First-principles data

| compound | case | method | transition level above valence band (+1/0) [eV] | transition level below conduction band (+1/0) [eV] |
|---|---|---|---|---|
| CaAl2Si2-type BaMg2As2 | lanthanum-on-barium substitution | r²SCAN+rVV10 with HSE06 band edges | 1.64 | 0.03 |